First-principles data

PET-MAD-S 1.6 (machine-learned potential) predicts that CaMgNCl (I-4m2) has a unit cell volume of 273.4 Å³ and a number of formula units Z of 4.
GGA-PBEsol gives MgLa2ZrO6 (C2/m, monoclinic) a unit cell volume of 260.6 Å³, a number of atoms in the cell of 20 and a volume per atom of 13.03 Å³.